## CoPd3Ni4 [I4/mmm]
EAM (force field) results
unit cell volume: 202.2 Å³
number of atoms in the cell: 16
volume per atom: 12.64 Å³

## Ag4CuAu3P4 [I-42m]
r2SCAN results
unit cell volume (24 atoms): 420.8 Å³

## Hf2CAs [R3m]
PBEsol results
conventional cell volume (hexagonal axes, 12 atoms): 185.4 Å³
volume per atom: 15.45 Å³

## LuRu2Si2 [I4/mmm]
PET-OMAD-S (machine-learned potential) results
cell volume V (Z = 2): 158.5 Å³
volume per atom: 15.85 Å³

## InAlN2 [R3m]
PBEsol+D3 results
unit cell volume (hexagonal axes): 154.2 Å³
number of atoms in the cell: 12

## Ni [I4/mmm]
PET-OMat-S (machine-learned potential) results
unit cell volume (2 atoms): 21.72 Å³

## TaPdS2 [P-6m2]
r2SCAN results
cell volume V (Z = 1): 71.46 Å³

## Hg2CdSe3 [Cc]
r2SCAN+rVV10 results
volume of the conventional unit cell: 691.2 Å³
number of atoms in the cell: 24

## Pd3Au2Ag [Amm2]
PET-OMat-S (machine-learned potential) results
unit cell volume: 198.8 Å³
number of atoms in the cell: 12

## TaP (tantalum phosphide) [P-6m2]
PBEsol results
cell volume: 30.92 Å³
number of atoms in the cell: 2

## Na4CoAl2O6 [Pnnm]
PBE+U results
conventional cell volume (Z = 2): 394.9 Å³

## Ca2RhZnO6 [C2/m]
PBEsol results
cell volume (20 atoms): 228.5 Å³
volume per atom: 11.42 Å³

## RbPd2Bi [R-3m]
r2SCAN results
unit-cell volume (hexagonal axes): 354.5 Å³
number of formula units Z: 3

## RbCdSb [P4/nmm]
vdW-DF-cx results
unit cell volume: 202.2 Å³
number of formula units Z: 2
volume per atom: 33.69 Å³

## FeGeAsO6 [P-31c]
HSE06 results
unit cell volume: 173.3 Å³
number of atoms in the cell: 18

## In2Ga2AsSb3 [P-4m2]
HSEsol results
cell volume (8 atoms): 234.9 Å³

## gamma-indium monoselenide [R3m]
MACE-MPA-0+D3(BJ) (machine-learned potential) results
cell volume (hexagonal axes): 362.2 Å³
number of atoms in the cell: 12
volume per atom: 30.19 Å³

## Zn3SeTe2 [P3m1]
PBE results
unit cell volume: 165.2 Å³
number of formula units Z: 1

## MgMn2As2 [P-3m1]
r2SCAN results
cell volume V: 97.55 Å³
number of atoms in the cell: 5

## rock-salt LiBr [Fm-3m]
r2SCAN+rVV10 results
cell volume (8 atoms): 161.0 Å³
volume per atom: 20.12 Å³

## HfTi3Si3Ge [Pm]
PBE results
cell volume: 127.9 Å³
number of formula units Z: 1

## YTh2H6 [P-62m]
r2SCAN results
volume of the conventional unit cell (9 atoms): 109.6 Å³

## CrMnPt4Al2 [P4/mmm]
WC results
remark: not the ground state
unit cell volume: 114.6 Å³
number of atoms in the cell: 8

## LaAl4 [I4/mmm]
PET-OMat-S (machine-learned potential) results
cell volume V: 213.0 Å³
number of atoms in the cell: 10

## RhPt3In2 [Pmc21]
r2SCAN results
unit cell volume: 197.3 Å³
number of atoms in the cell: 12
volume per atom: 16.44 Å³

## Ag2BeSnSe4 [I-4]
r2SCAN+rVV10 results
unit cell volume: 385.8 Å³
number of atoms in the cell: 16

## Ba8Sr5Au4Si2 [Immm]
PBE results
volume of the conventional unit cell (38 atoms): 1692 Å³
volume per atom: 44.53 Å³

## Y6SnBi2Te3 [C2/m]
r2SCAN+rVV10 results
unit cell volume: 720.0 Å³
number of formula units Z: 2
volume per atom: 30.00 Å³

## W2SeTe3 [P-6m2]
LDA results
unit-cell volume: 274.8 Å³
number of atoms in the cell: 12

## ScHf3O2S2 [P3m1]
SevenNet-0 (machine-learned potential) results
remark: doubtful: it relaxed to a cell whose proportions differ from the given one's by over 8%
volume of the conventional unit cell: 113.4 Å³
number of atoms in the cell: 8
volume per atom: 14.17 Å³

## IrCo7 [Fm-3m]
HISS results
unit cell volume: 396.2 Å³
number of atoms in the cell: 32

## GeO [P213]
PBEsol results
unit cell volume (Z = 4): 112.9 Å³